DFT results

Within r2SCAN+rVV10, tetragonal uranium dibismuthide (#129) is found to have a (ρλ)_max (worst transport axis) of 91.2 ×10⁻¹⁶ Ω m².